DFT results

Compound; Symmetry; System; Theory; Remark; Result
Mg2SiS4; I-42m, no. 121; -; r²SCAN; -; "shear modulus 16.1 GPa; Young's modulus 42.6 GPa; Poisson ratio 0.32; density 2.08 g/cm³; hydrostatic bulk modulus 39.1 GPa; universal anisotropy index 1.4"
Ca3Zn3Ga2; Cmcm, no. 63; -; r²SCAN; -; "plasma frequency 3.55 eV; rms Fermi velocity 4.48 ×10⁵ m/s; resistivity times mean free path 19.3 ×10⁻¹⁶ Ω m²; lowest plasma frequency 2.51 eV; highest plasma frequency 4.22 eV; resistivity times mean free path along best axis 13.4 ×10⁻¹⁶ Ω m²"
Ti6BN3; P2_1/m, no. 11; -; r²SCAN; -; "absorption of a small sphere in water (400 to 700 nm) 14 μm²/μm³; absorption of a small sphere in water (700 to 1350 nm) 5.5 μm²/μm³"
La2B4O9; P-1, no. 2; at 300 kelvin; r²SCAN; -; "lattice thermal conductivity (a) 6.5 W/(m K); lattice thermal conductivity (b) 5.2 W/(m K); lattice thermal conductivity (c) 5.7 W/(m K)"
TiAlCu3; R3m, no. 160; -; r²SCAN; doubtful: it includes the strain energy of another functional's geometry; energy of mixing from TiCu4 and TiAl4 in the I4/m structure -37.79 meV/atom
PtCu14Zn; Amm2, no. 38; -; r²SCAN; -; calculated band gap with spin-orbit coupling 0.00 eV
Ag6SiO4(SeO4); I4_1/amd, no. 141; C incorporated on the O sublattice, Wyckoff site 16h, x = 0, y = 0.06, z = 0.82; HSE06; -; "transition level above valence band (+1/0) 0.09 eV; transition level below conduction band (+1/0) 0.72 eV"
HfSn2S5Se; P3m1; -; rVV10; -; bulk modulus 37 GPa